{"compound": "monoclinic IrSiS", "space_group": "P21/c, No. 14", "system": "at 300 K", "method": "r²SCAN", "κ_lat [W/m-K]": 31, "isotopically pure κ_ph [W/m-K]": 31, "lattice thermal conductivity including grain-boundary scattering (100 nm grains) [W/m-K]": 11, "phonon thermal diffusivity [mm²/s]": 14, "C_V per unit volume [MJ/(m³ K)]": 2.19, "specific-heat-weighted anharmonic phonon linewidth in percent of frequency": 0.38}
{"compound": "defect zinc-blende Si3P4", "system": "at 300 K", "method": "r²SCAN", "κ_lat [W/m-K]": 39, "isotopically pure κ_ph [W/m-K]": 40, "lattice thermal conductivity including grain-boundary scattering (100 nm grains) [W/m-K]": 18, "phonon thermal diffusivity [mm²/s]": 22, "C_V per unit volume [MJ/(m³ K)]": 1.80, "specific-heat-weighted anharmonic phonon linewidth in percent of frequency": 0.35}
{"compound": "trigonal Rb2W3O9(TeO3)", "space_group": "P31c, No. 159", "system": "at 300 K", "method": "r²SCAN", "a-axis phonon thermal conductivity κ_ph [W/m-K]": 1.5, "lattice thermal conductivity κ_l in the b direction [W/m-K]": 1.5, "c-axis lattice thermal conductivity [W/m-K]": 0.57}
{"compound": "trigonal Ni3P2Se8", "space_group": "P-3m1, No. 164", "system": "at 600 K", "method": "r2SCAN+rVV10", "a-axis phonon thermal conductivity κ_ph [W/m-K]": 0.98, "lattice thermal conductivity κ_l in the b direction [W/m-K]": 0.98, "c-axis lattice thermal conductivity [W/m-K]": 0.75}
{"compound": "monoclinic CuF2", "space_group": "P21/c", "system": "at 300 K", "method": "r²SCAN", "a-axis phonon thermal conductivity κ_ph [W/m-K]": 5.2, "lattice thermal conductivity κ_l in the b direction [W/m-K]": 6.0, "c-axis lattice thermal conductivity [W/m-K]": 10}
{"compound": "monoclinic BiP3O9", "space_group": "P21/c, No. 14", "system": "at 300 K", "method": "r²SCAN", "a-axis phonon thermal conductivity κ_ph [W/m-K]": 1.3, "lattice thermal conductivity κ_l in the b direction [W/m-K]": 1.9, "c-axis lattice thermal conductivity [W/m-K]": 1.3}
{"compound": "rhombohedral Mn3PSe8", "space_group": "R-3m, No. 166", "system": "at 600 K", "method": "r2SCAN+rVV10", "κ_lat [W/m-K]": 7.0, "isotopically pure κ_ph [W/m-K]": 7.1, "lattice thermal conductivity including grain-boundary scattering (100 nm grains) [W/m-K]": 4.8, "phonon thermal diffusivity [mm²/s]": 3.7, "C_V per unit volume [MJ/(m³ K)]": 1.90, "specific-heat-weighted anharmonic phonon linewidth in percent of frequency": 2.0}
{"compound": "orthorhombic CaFe2PN", "space_group": "Cmcm, No. 63", "system": "at 600 K", "method": "r²SCAN", "remark": "metallic, and in good metals electrons carry most of the heat; the lattice part leaves out scattering by electrons, so may be too high", "κ_lat [W/m-K]": 7.5, "isotopically pure κ_ph [W/m-K]": 7.5, "lattice thermal conductivity including grain-boundary scattering (100 nm grains) [W/m-K]": 5.4, "phonon thermal diffusivity [mm²/s]": 2.5, "C_V per unit volume [MJ/(m³ K)]": 2.97, "specific-heat-weighted anharmonic phonon linewidth in percent of frequency": 1.9}
{"compound": "BaSn2S5", "space_group": "Pccn", "system": "at 300 K", "method": "r2SCAN+rVV10", "a-axis phonon thermal conductivity κ_ph [W/m-K]": 2.5, "lattice thermal conductivity κ_l in the b direction [W/m-K]": 1.6, "c-axis lattice thermal conductivity [W/m-K]": 0.87}
{"compound": "orthorhombic ZnMnCrS4", "space_group": "Imma, No. 74", "system": "at 600 K", "method": "r²SCAN", "remark": "metallic, and in good metals electrons carry most of the heat; the lattice part leaves out scattering by electrons, so may be too high", "a-axis phonon thermal conductivity κ_ph [W/m-K]": 4.3, "lattice thermal conductivity κ_l in the b direction [W/m-K]": 5.1, "c-axis lattice thermal conductivity [W/m-K]": 4.5}
{"compound": "monoclinic KLiSi2O5", "space_group": "P21, No. 4", "system": "at 300 K", "method": "r²SCAN", "a-axis phonon thermal conductivity κ_ph [W/m-K]": 1.3, "lattice thermal conductivity κ_l in the b direction [W/m-K]": 3.4, "c-axis lattice thermal conductivity [W/m-K]": 2.6}
{"compound": "monoclinic CoCr2Se3S", "space_group": "Cm, No. 8", "system": "at 300 K", "method": "r²SCAN", "a-axis phonon thermal conductivity κ_ph [W/m-K]": 2.6, "lattice thermal conductivity κ_l in the b direction [W/m-K]": 4.6, "c-axis lattice thermal conductivity [W/m-K]": 3.8}
{"compound": "orthorhombic Ba2MnTe3", "space_group": "Pnma, No. 62", "system": "at 300 K", "method": "r2SCAN+rVV10", "a-axis phonon thermal conductivity κ_ph [W/m-K]": 1.2, "lattice thermal conductivity κ_l in the b direction [W/m-K]": 1.9, "c-axis lattice thermal conductivity [W/m-K]": 1.1}
{"compound": "orthorhombic Ti2Se", "space_group": "Pnma, No. 62", "system": "at 300 K", "method": "r²SCAN", "remark": "metallic, and in good metals electrons carry most of the heat; the lattice part leaves out scattering by electrons, so may be too high", "a-axis phonon thermal conductivity κ_ph [W/m-K]": 5.5, "lattice thermal conductivity κ_l in the b direction [W/m-K]": 11, "c-axis lattice thermal conductivity [W/m-K]": 7.2}
{"compound": "LaCuO3", "space_group": "Pbcm", "system": "at 600 K", "method": "r²SCAN", "κ_lat [W/m-K]": 4.5, "isotopically pure κ_ph [W/m-K]": 4.6, "lattice thermal conductivity including grain-boundary scattering (100 nm grains) [W/m-K]": 3.1, "phonon thermal diffusivity [mm²/s]": 1.6, "C_V per unit volume [MJ/(m³ K)]": 2.79, "specific-heat-weighted anharmonic phonon linewidth in percent of frequency": 3.4}
{"compound": "monoclinic La2ScAlS6", "space_group": "P21/c, No. 14", "system": "at 300 K", "method": "r²SCAN", "a-axis phonon thermal conductivity κ_ph [W/m-K]": 2.1, "lattice thermal conductivity κ_l in the b direction [W/m-K]": 2.3, "c-axis lattice thermal conductivity [W/m-K]": 2.5}
{"compound": "trigonal Ba6PtRu2O12Cl2", "space_group": "P-3m1, No. 164", "system": "at 300 K", "method": "r²SCAN", "a-axis phonon thermal conductivity κ_ph [W/m-K]": 1.3, "lattice thermal conductivity κ_l in the b direction [W/m-K]": 1.3, "c-axis lattice thermal conductivity [W/m-K]": 0.69}
{"compound": "orthorhombic GaAlN2", "space_group": "Pmc21, No. 26", "system": "at 300 K", "method": "r²SCAN", "κ_lat [W/m-K]": 140, "isotopically pure κ_ph [W/m-K]": 140, "lattice thermal conductivity including grain-boundary scattering (100 nm grains) [W/m-K]": 34, "phonon thermal diffusivity [mm²/s]": 55, "C_V per unit volume [MJ/(m³ K)]": 2.48, "specific-heat-weighted anharmonic phonon linewidth in percent of frequency": 0.31}
{"compound": "trigonal Ba3MgRu2O9", "space_group": "P-3m1, No. 164", "system": "at 600 K", "method": "r²SCAN", "κ_lat [W/m-K]": 3.3, "isotopically pure κ_ph [W/m-K]": 3.3, "lattice thermal conductivity including grain-boundary scattering (100 nm grains) [W/m-K]": 2.6, "phonon thermal diffusivity [mm²/s]": 1.1, "C_V per unit volume [MJ/(m³ K)]": 2.99, "specific-heat-weighted anharmonic phonon linewidth in percent of frequency": 4.2}
{"compound": "InGaN2", "space_group": "Pmc21", "system": "at 600 K", "method": "r²SCAN", "a-axis phonon thermal conductivity κ_ph [W/m-K]": 37, "lattice thermal conductivity κ_l in the b direction [W/m-K]": 26, "c-axis lattice thermal conductivity [W/m-K]": 30}
{"compound": "rhombohedral CrMoF6", "space_group": "R-3, No. 148", "system": "at 300 K", "method": "r2SCAN+U", "κ_lat [W/m-K]": 11, "isotopically pure κ_ph [W/m-K]": 11, "lattice thermal conductivity including grain-boundary scattering (100 nm grains) [W/m-K]": 7.8, "phonon thermal diffusivity [mm²/s]": 4.3, "C_V per unit volume [MJ/(m³ K)]": 2.61, "specific-heat-weighted anharmonic phonon linewidth in percent of frequency": 1.7}
{"compound": "orthorhombic Na2PtSe2", "space_group": "Cmc21, No. 36", "system": "at 300 K", "method": "r²SCAN", "a-axis phonon thermal conductivity κ_ph [W/m-K]": 4.3, "lattice thermal conductivity κ_l in the b direction [W/m-K]": 0.82, "c-axis lattice thermal conductivity [W/m-K]": 0.68}
{"compound": "tetragonal FeGeMoO6", "space_group": "P42nm, No. 102", "system": "at 300 K", "method": "r2SCAN+U", "κ_lat [W/m-K]": 14, "isotopically pure κ_ph [W/m-K]": 14, "lattice thermal conductivity including grain-boundary scattering (100 nm grains) [W/m-K]": 8.6, "phonon thermal diffusivity [mm²/s]": 4.8, "C_V per unit volume [MJ/(m³ K)]": 2.93, "specific-heat-weighted anharmonic phonon linewidth in percent of frequency": 1.7}
{"compound": "orthorhombic AgGaO2", "space_group": "Pna21, No. 33", "system": "at 300 K", "method": "r²SCAN", "κ_lat [W/m-K]": 0.88, "isotopically pure κ_ph [W/m-K]": 0.89, "lattice thermal conductivity including grain-boundary scattering (100 nm grains) [W/m-K]": 0.84, "phonon thermal diffusivity [mm²/s]": 0.36, "C_V per unit volume [MJ/(m³ K)]": 2.46, "specific-heat-weighted anharmonic phonon linewidth in percent of frequency": 6.8}
{"compound": "monoclinic KBPO4F", "space_group": "Cc, No. 9", "system": "at 300 K", "method": "r²SCAN", "a-axis phonon thermal conductivity κ_ph [W/m-K]": 4.3, "lattice thermal conductivity κ_l in the b direction [W/m-K]": 4.0, "c-axis lattice thermal conductivity [W/m-K]": 0.87}
{"compound": "tetragonal Cu2MnSiTe4", "space_group": "I-42m, No. 121", "system": "at 600 K", "method": "r2SCAN+rVV10", "κ_lat [W/m-K]": 2.7, "isotopically pure κ_ph [W/m-K]": 2.8, "lattice thermal conductivity including grain-boundary scattering (100 nm grains) [W/m-K]": 1.6, "phonon thermal diffusivity [mm²/s]": 1.8, "C_V per unit volume [MJ/(m³ K)]": 1.52, "specific-heat-weighted anharmonic phonon linewidth in percent of frequency": 3.7}
{"compound": "monoclinic Eu2HoTaO6", "space_group": "P21/c, No. 14", "system": "at 300 K", "method": "r²SCAN", "a-axis phonon thermal conductivity κ_ph [W/m-K]": 3.7, "lattice thermal conductivity κ_l in the b direction [W/m-K]": 3.9, "c-axis lattice thermal conductivity [W/m-K]": 4.0}
{"compound": "tetragonal BaSr4Te5", "space_group": "I4/mmm, No. 139", "system": "at 300 K", "method": "r2SCAN+rVV10", "a-axis phonon thermal conductivity κ_ph [W/m-K]": 8.1, "lattice thermal conductivity κ_l in the b direction [W/m-K]": 8.1, "c-axis lattice thermal conductivity [W/m-K]": 4.7}
{"compound": "orthorhombic Y3O4Br", "space_group": "Cmcm, No. 63", "system": "at 600 K", "method": "r²SCAN", "a-axis phonon thermal conductivity κ_ph [W/m-K]": 3.9, "lattice thermal conductivity κ_l in the b direction [W/m-K]": 2.2, "c-axis lattice thermal conductivity [W/m-K]": 3.3}
{"compound": "monoclinic CuAlO(AsO4)", "space_group": "P21/c, No. 14", "system": "at 300 K", "method": "r²SCAN", "κ_lat [W/m-K]": 7.1, "isotopically pure κ_ph [W/m-K]": 7.1, "lattice thermal conductivity including grain-boundary scattering (100 nm grains) [W/m-K]": 4.2, "phonon thermal diffusivity [mm²/s]": 3.2, "C_V per unit volume [MJ/(m³ K)]": 2.23, "specific-heat-weighted anharmonic phonon linewidth in percent of frequency": 1.4}
{"compound": "BaSr2GaO4F", "space_group": "I4/mcm", "system": "at 300 K", "method": "r²SCAN", "a-axis phonon thermal conductivity κ_ph [W/m-K]": 2.7, "lattice thermal conductivity κ_l in the b direction [W/m-K]": 2.7, "c-axis lattice thermal conductivity [W/m-K]": 3.0}
{"compound": "rhombohedral ScCl3", "space_group": "R-3, No. 148", "system": "at 600 K", "method": "r2SCAN+rVV10", "a-axis phonon thermal conductivity κ_ph [W/m-K]": 1.8, "lattice thermal conductivity κ_l in the b direction [W/m-K]": 1.8}